Computed values

MACE-MPA-0 (machine-learned potential) gives SrCa3Zn4O8 in Pm, monoclinic a unit cell volume of 206.7 Å³ and a number of formula units Z of 1.
r²SCAN gives Lu4Hf2C4O in P-3m1, trigonal a unit cell volume of 165.3 Å³ and a number of formula units Z of 1.
r²SCAN predicts that Pb2Gd2O7 in Fd-3m, cubic has a unit cell volume (Z = 8) of 1242 Å³.
r²SCAN gives PbNaO2 in P4/mmm, tetragonal a unit cell volume (4 atoms) of 55.04 Å³ and a volume per atom of 13.76 Å³.
r²SCAN predicts that GdTh2B6C3 in P6/mmm has a unit cell volume of 143.9 Å³, a number of formula units Z of 1 and a volume per atom of 11.99 Å³.
PET-OMat-S (machine-learned potential) gives PbZn3S3Te in R3m, rhombohedral a unit cell volume (hexagonal axes) of 599.6 Å³ and a number of atoms in the cell of 24.
GGA-PBEsol gives Ti3Ag in Pm-3n, cubic a unit cell volume of 129.9 Å³ and a number of atoms in the cell of 8.
HSE predicts that TiMoIr3Co3 in P-4m2, tetragonal has a unit cell volume of 101.9 Å³, a number of formula units Z of 1 and a volume per atom of 12.74 Å³.